r²SCAN+rVV10 with HSE06 band edges gives cubic NaBr (100) grown on rhombohedral BaTiO3 (11-20) a valence-band edge of NaBr above that of BaTiO3 of -0.356 eV and a conduction-band edge of NaBr above that of BaTiO3 of 1.32 eV.
r2SCAN gives tetragonal Ta2NiRh (I4/mmm) a bandwidth of hyperbolic dispersion of 0.00 eV and an absorptive part ε_2 of the interband dielectric function averaged from 800 to 2500 nm of 40.
r2SCAN gives SrCa2WO6 (R3) an electron DOS effective mass of 22 m0, an effective density of states at the conduction band edge at 300 K of 2.5e+21 cm⁻³, an energy separation to the next conduction band of 0.02 eV, a hole mass of 12 m0, a hole DOS effective mass of 14 m0 and a valence-band effective DOS at 300 K of 1.3e+21 cm⁻³.
PBEsol gives orthorhombic Y2Sc2AlN5 (Immm) (remark: doubtful: the gap is so narrow that the bands may be inverted) a hole eff. mass (directional harmonic avg.) of 0.381 m0.
r²SCAN+rVV10 predicts that triclinic C18H14BrNO2 (P-1) has a Br NQCC (absolute value) of 545 MHz and a highest nuclear quadrupole resonance frequency of bromine of 273 MHz.
r2SCAN predicts that hexagonal SrCo2Si (P63/mmc) has an optical reflectivity R at 450 nm of 50 %, an optical reflectivity R at 550 nm of 47 %, an optical reflectivity R at 633 nm of 47 % and an optical reflectivity R at 650 nm of 51 %.
r2SCAN gives Li2Mg3Ir2Al (P-4m2) a ΔE_f of -0.48 eV/atom.
r²SCAN+rVV10 predicts that monoclinic SrAl2SiS6 (C2/c) has a convex hull distance ΔE_hull of 81 meV per atom, a cohesive energy per atom of 4.61 eV/atom and a theoretical density of 2.45 g/cc.
r2SCAN gives tetragonal LaPd2GaGe (P4/nmm) an elastic shear modulus of 28.4 GPa, an E-modulus of 78.7 GPa, a negative ratio of transverse to axial strain of 0.38, a theoretical density of 8.42 g/cc, an incompressibility K of 113 GPa and an A^U of 1.9.
r2SCAN predicts that tetragonal ordered La3Mg0.5Zn0.5 (I4/mmm) has a logarithmic volume derivative of the magnetic moment of 1.37 and an incompressibility K of 30.5 GPa.
r2SCAN gives W2Mn5AlB2 (P4/mbm) a maximum ρλ over the transport axes of 27.7 ×10⁻¹⁶ Ω m² and a spin polarization of the current of -2 %.
r²SCAN+rVV10 gives a body-centered cubic Mo (110)/tetragonal AgGaS2 (110) junction (remark: this method failed a lab check: work of separation) an ideal work of separation of 2.74 J/m^2.
r²SCAN+rVV10 gives monoclinic Zr2Te (C2/m) a cell volume per atom of 24.8 A^3/atom.
r²SCAN+rVV10 predicts that Na2O2 (P-62m) has a theoretical density of 2.71 g/cc and a cohesive energy per atom of 3.23 eV/atom. In experiments on it, the density is 2.6 g/cm³ (hexagonal).
r2SCAN predicts that tetragonal WFe14Al (P4/mmm) has an elastic shear modulus of 70 GPa.
r2SCAN gives tetragonal Al2GeO (I-42d) (remark: elastically unstable) a theoretical density of 3.76 g/cc.
HSE06 with spin–orbit coupling gives AgIn3Sb2Te2 (P-4m2) an intrinsic Seebeck coefficient along the a axis at 300 K of -368 μV K⁻¹, an intrinsic Seebeck coefficient along the a axis at 600 K of -183 μV K⁻¹, an intrinsic Seebeck coefficient along the a axis at 900 K of -132 μV K⁻¹, an intrinsic Seebeck coefficient along the c axis at 300 K of -363 μV K⁻¹, an intrinsic Seebeck coefficient along the c axis at 600 K of -188 μV K⁻¹ and an intrinsic Seebeck coefficient along the c axis at 900 K of -149 μV K⁻¹.
r²SCAN+U predicts that orthorhombic KZnMoF6 (Imma) has a convex hull distance ΔE_hull of 39 meV per atom and a theoretical density of 3.48 g/cc.
MACE-MPA-0 (machine-learned potential) predicts that cubic Ti6Ga2O (Fm-3m) has a K_0 of 153 GPa.
r2SCAN gives triclinic Ni5Pt6 (P1) a plasma frequency of 3.95 eV, a root mean square (RMS) electron velocity on the Fermi surface of 3.23 ×10⁵ m/s, an electrical resistivity times electron MFP of 13.2 ×10⁻¹⁶ Ω m², a smallest principal plasma frequency of 3.49 eV, a highest plasma frequency ω_p in any direction of 4.31 eV and a product of bulk resistivity and mean free path (ρ_0λ) along the optimal axis of 12.1 ×10⁻¹⁶ Ω m².
BEEF-vdW predicts that monoclinic ScHfGe4 (Pm) has a cell volume per atom of 18.4 A^3/atom.
r²SCAN with HSE06 band edges predicts that a native scandium interstitial in zircon ScVO4 (remark: further charges may be stable) has a zero-phonon line energy E_ZPL for capture of a hole by the defect with charge +2 of 2.76 eV, a relaxation energy for hole capture in charge state +2 of 0.58 eV, a ⟨ħω⟩ (h⁺ capture, initial q = +2) of 82 meV, a Huang–Rhys factor S (lower bound, hole capture, q = +2) of 7.0 and a PL peak position for radiative hole capture by the +2 charge state of 2.19 eV.
r2SCAN predicts that tetragonal BaRuGa2Al (P4/mmm) has an interband imaginary permittivity ε″ at 0.5 eV of 2.9, an interband imaginary permittivity ε″ at 0.75 eV of 5.0, an interband imaginary permittivity ε″ at 1 eV of 7.6, an interband imaginary permittivity ε″ at 1.25 eV of 9.0, an interband imaginary permittivity ε″ at 1.5 eV of 9.6 and an interband imaginary permittivity ε″ at 2 eV of 13.
r²SCAN+rVV10 predicts that monoclinic SrCuSbSe3 (P21/m) has a 1D u_rms(Sr) at 298 K of 0.118 Å, a 1D u_rms(Cu) at 298 K of 0.145 Å, a 1D u_rms(Sb) at 298 K of 0.128 Å and a 1D u_rms(Se) at 298 K of 0.114 Å.